First-principles data

Calculations on Li4Ca3Si2N6 (C2/m) with DFT-r2SCAN yield an average electron effective mass of 0.72 m₀.